Simulation summary

compound & symmetry & functional & powder d [pm/V] & largest d with pump and harmonic polarised alike [pm/V] & Miller ratio [pm/V] \\
\hline
MgCd2S3 & Cmc21 & r2SCAN & 4.52 & 8.25 & 0.086 \\